Simulation summary

With r²SCAN+U, we obtain for Tl2Mn3O8 (C2/m) an energy above the hull (EAH) of 54 meV per atom, a D(E_F) of 0.10 per eV per atom, a bare Sommerfeld coefficient of 3.0 mJ/(mol K²), a volumetric mass density of 7.41 g cm⁻³ and a ΔH_f (incl. SOC) of -1.499 eV per atom.

Calculations on HfZrMoAu (P4mm, #99) with DFT (r2SCAN) yield an energy above the hull (EAH) of 12 meV per atom, an energy of cohesion of 5.65 eV per atom, a D(E_F) of 0.73 per eV per atom, a bare Sommerfeld coefficient of 6.92 mJ/(mol K²), a volumetric mass density of 12.32 g cm⁻³ and a ΔH_f (incl. SOC) of -0.391 eV per atom.

With DFT (r2SCAN), we obtain for BaCa₂Zn (I4/mmm, #139) an energy above the hull (EAH) of 40 meV per atom, an energy of cohesion of 2.01 eV per atom, a D(E_F) of 0.85 per eV per atom, a bare Sommerfeld coefficient of 8.00 mJ/(mol K²) and a volumetric mass density of 3.07 g cm⁻³.

With DFT (r2SCAN), we obtain for CaYPdAu (Amm2) an energy above the hull (EAH) of 36 meV per atom, an energy of cohesion of 4.28 eV per atom, a D(E_F) of 0.58 per eV per atom, a bare Sommerfeld coefficient of 5.44 mJ/(mol K²), a volumetric mass density of 7.63 g cm⁻³ and a ΔH_f (incl. SOC) of -0.860 eV per atom.

Calculations on SrPd₂In₂ (C2/m, #12) with DFT (r2SCAN) yield an energy above the hull (EAH) of 56 meV per atom, an energy of cohesion of 3.61 eV per atom, a D(E_F) of 0.46 per eV per atom, a bare Sommerfeld coefficient of 5.40 mJ/(mol K²) and a volumetric mass density of 7.34 g cm⁻³.

Calculations on Y₄ON₃ (Pm3̄m, #221) with DFT (r2SCAN) yield an energy above the hull (EAH) of 14 meV per atom, an energy of cohesion of 6.51 eV per atom, a D(E_F) of 0.15 per eV per atom, a bare Sommerfeld coefficient of 2.88 mJ/(mol K²) and a volumetric mass density of 5.97 g cm⁻³.

Calculations on MoRh5Ga4 (P4/mmm) with DFT (r2SCAN) yield an energy above the hull (EAH) of 20 meV per atom, an energy of cohesion of 5.02 eV per atom, a D(E_F) of 0.43 per eV per atom, a bare Sommerfeld coefficient of 10.1 mJ/(mol K²) and a volumetric mass density of 10.77 g cm⁻³.

Calculations on La₈InAl₂ (Immm, #71) with DFT (r2SCAN) yield an energy above the hull (EAH) of 68 meV per atom, an energy of cohesion of 3.99 eV per atom, a D(E_F) of 1.02 per eV per atom, a bare Sommerfeld coefficient of 26.3 mJ/(mol K²) and a volumetric mass density of 6.04 g cm⁻³.

Calculations on Hf₂NiGa₃ (Cm, #8) with DFT (r2SCAN) yield an energy above the hull (EAH) of 27 meV per atom, an energy of cohesion of 4.88 eV per atom, a D(E_F) of 0.40 per eV per atom, a bare Sommerfeld coefficient of 5.70 mJ/(mol K²), a volumetric mass density of 10.73 g cm⁻³ and a ΔH_f (incl. SOC) of -0.566 eV per atom.

With DFT (r2SCAN), we obtain for Rh5PdZn6 (Cmmm) an energy above the hull (EAH) of 2 meV per atom, an energy of cohesion of 3.82 eV per atom, a D(E_F) of 0.43 per eV per atom, a bare Sommerfeld coefficient of 12.1 mJ/(mol K²) and a volumetric mass density of 10.48 g cm⁻³.

Calculations on K2Cd2F7 (Cmmm) with DFT (r2SCAN) yield an energy above the hull (EAH) of 84 meV per atom, an energy of cohesion of 3.30 eV per atom, a D(E_F) of 0.69 per eV per atom, a bare Sommerfeld coefficient of 17.8 mJ/(mol K²) and a volumetric mass density of 4.11 g cm⁻³.

Calculations on YScCu₄ (Immm, #71) with DFT (r2SCAN) yield an energy above the hull (EAH) of 49 meV per atom, an energy of cohesion of 4.15 eV per atom, a D(E_F) of 0.57 per eV per atom, a bare Sommerfeld coefficient of 8.04 mJ/(mol K²) and a volumetric mass density of 6.37 g cm⁻³.

Calculations on Ag₂AuAl (I4/mmm, #139) with DFT (r2SCAN) yield an energy above the hull (EAH) of 70 meV per atom, an energy of cohesion of 3.33 eV per atom, a D(E_F) of 0.25 per eV per atom, a bare Sommerfeld coefficient of 2.40 mJ/(mol K²), a volumetric mass density of 10.98 g cm⁻³ and a ΔH_f (incl. SOC) of -0.151 eV per atom.

With DFT (r2SCAN), we obtain for SrPtSnGe₂ (I4mm, #107) an energy above the hull (EAH) of 32 meV per atom, an energy of cohesion of 4.32 eV per atom, a D(E_F) of 0.34 per eV per atom, a bare Sommerfeld coefficient of 4.00 mJ/(mol K²), a volumetric mass density of 8.05 g cm⁻³ and a ΔH_f (incl. SOC) of -0.615 eV per atom.

Calculations on Hf₂MoAu (P4/mmm, #123) with DFT (r2SCAN) yield an energy above the hull (EAH) of 0.0 meV per atom, an energy of cohesion of 5.83 eV per atom, a D(E_F) of 0.72 per eV per atom, a bare Sommerfeld coefficient of 6.84 mJ/(mol K²), a volumetric mass density of 14.41 g cm⁻³ and a ΔH_f (incl. SOC) of -0.404 eV per atom.

Calculations on YPS (P4/nmm, #129) with DFT (r2SCAN) yield an energy above the hull (EAH) of 62 meV per atom, an energy of cohesion of 5.23 eV per atom, a D(E_F) of 0.08 per eV per atom, a bare Sommerfeld coefficient of 0.54 mJ/(mol K²) and a volumetric mass density of 4.33 g cm⁻³.

Calculations on LaNbGe (P4/nmm, #129) with DFT (r2SCAN) yield an energy above the hull (EAH) of 39 meV per atom, an energy of cohesion of 5.40 eV per atom, a D(E_F) of 0.48 per eV per atom, a bare Sommerfeld coefficient of 3.36 mJ/(mol K²) and a volumetric mass density of 7.07 g cm⁻³.

With DFT (r2SCAN), we obtain for Sr₃Pd₂P₃ (Cmcm, #63) an energy above the hull (EAH) of 34 meV per atom, an energy of cohesion of 4.08 eV per atom, a D(E_F) of 0.31 per eV per atom, a bare Sommerfeld coefficient of 5.76 mJ/(mol K²) and a volumetric mass density of 5.19 g cm⁻³.

With r²SCAN+rVV10, we obtain for Ti₂NbS₆ (C2/m, #12) an energy above the hull (EAH) of 25 meV per atom, an energy of cohesion of 5.29 eV per atom, a D(E_F) of 0.34 per eV per atom, a bare Sommerfeld coefficient of 7.29 mJ/(mol K²) and a volumetric mass density of 3.54 g cm⁻³.

Calculations on Cr₂CoPt₈ (C2/m, #12) with DFT (r2SCAN) yield an energy above the hull (EAH) of 46 meV per atom, an energy of cohesion of 5.43 eV per atom, a D(E_F) of 0.91 per eV per atom, a bare Sommerfeld coefficient of 23.5 mJ/(mol K²), a volumetric mass density of 17.7 g cm⁻³ and a ΔH_f (incl. SOC) of -0.224 eV per atom.

With DFT (r2SCAN), we obtain for TiNbAl (P6₃/mmc, #194) an energy above the hull (EAH) of 0.0 meV per atom, an energy of cohesion of 5.28 eV per atom, a D(E_F) of 0.38 per eV per atom, a bare Sommerfeld coefficient of 2.73 mJ/(mol K²) and a volumetric mass density of 5.56 g cm⁻³.

With DFT (r2SCAN), we obtain for Sc4Ga3Ge (Pmm2) an energy above the hull (EAH) of 3 meV per atom, an energy of cohesion of 4.32 eV per atom, a D(E_F) of 0.71 per eV per atom, a bare Sommerfeld coefficient of 13.44 mJ/(mol K²) and a volumetric mass density of 4.87 g cm⁻³.

With DFT (r2SCAN), we obtain for Mg₂MnTi₃S₈ (R3̄m, #166) an energy above the hull (EAH) of 67 meV per atom, an energy of cohesion of 4.66 eV per atom, a D(E_F) of 0.33 per eV per atom, a bare Sommerfeld coefficient of 10.9 mJ/(mol K²) and a volumetric mass density of 3.00 g cm⁻³.

Calculations on MoSb₂ (Cmc2₁, #36) with DFT (r2SCAN) yield an energy above the hull (EAH) of 77 meV per atom, an energy of cohesion of 3.50 eV per atom, a D(E_F) of 0.14 per eV per atom, a bare Sommerfeld coefficient of 0.99 mJ/(mol K²), a volumetric mass density of 8.61 g cm⁻³ and a ΔH_f (incl. SOC) of 0.081 eV per atom.

With r²SCAN+rVV10, we obtain for AgSe₆Br₂ (P1̄, #2) an energy above the hull (EAH) of 15 meV per atom, an energy of cohesion of 2.59 eV per atom, a D(E_F) of 0.14 per eV per atom, a bare Sommerfeld coefficient of 2.97 mJ/(mol K²) and a volumetric mass density of 5.13 g cm⁻³.

Calculations on MgNi₄Bi (F4̄3m, #216) with DFT (r2SCAN) yield an energy above the hull (EAH) of 144 meV per atom, an energy of cohesion of 3.73 eV per atom, a D(E_F) of 0.86 per eV per atom, a bare Sommerfeld coefficient of 12.24 mJ/(mol K²), a volumetric mass density of 9.39 g cm⁻³ and a ΔH_f (incl. SOC) of 0.074 eV per atom.

Calculations on V₅FeIr₄ (P4/mmm, #123) with DFT (r2SCAN) yield an energy above the hull (EAH) of 107 meV per atom, an energy of cohesion of 6.08 eV per atom, a D(E_F) of 0.88 per eV per atom, a bare Sommerfeld coefficient of 20.7 mJ/(mol K²), a volumetric mass density of 13.4 g cm⁻³ and a ΔH_f (incl. SOC) of -0.431 eV per atom.

With r²SCAN+rVV10, we obtain for Y₃Se₂S₂ (C2/m, #12) an energy above the hull (EAH) of 14 meV per atom, an energy of cohesion of 5.80 eV per atom, a D(E_F) of 0.29 per eV per atom, a bare Sommerfeld coefficient of 4.76 mJ/(mol K²) and a volumetric mass density of 4.50 g cm⁻³.

Calculations on MnNi₄Ge (C2/m, #12) with DFT (r2SCAN) yield an energy above the hull (EAH) of 62 meV per atom, an energy of cohesion of 4.49 eV per atom, a D(E_F) of 0.47 per eV per atom, a bare Sommerfeld coefficient of 6.72 mJ/(mol K²) and a volumetric mass density of 8.83 g cm⁻³.

Calculations on LaCu₃Ga₂ (P6₃/mmc, #194) with DFT (r2SCAN) yield an energy above the hull (EAH) of 55 meV per atom, an energy of cohesion of 3.90 eV per atom, a D(E_F) of 0.43 per eV per atom, a bare Sommerfeld coefficient of 6.06 mJ/(mol K²) and a volumetric mass density of 7.46 g cm⁻³.

Calculations on Ca₂Ni₂P (C2/c, #15) with DFT (r2SCAN) yield an energy above the hull (EAH) of 127 meV per atom, an energy of cohesion of 3.96 eV per atom, a D(E_F) of 0.50 per eV per atom, a bare Sommerfeld coefficient of 5.95 mJ/(mol K²) and a volumetric mass density of 4.25 g cm⁻³.

Calculations on HfNi₂Zn (P6₃/mmc, #194) with DFT (r2SCAN) yield an energy above the hull (EAH) of 0.0 meV per atom, an energy of cohesion of 4.72 eV per atom, a D(E_F) of 0.56 per eV per atom, a bare Sommerfeld coefficient of 5.28 mJ/(mol K²), a volumetric mass density of 10.7 g cm⁻³ and a ΔH_f (incl. SOC) of -0.439 eV per atom.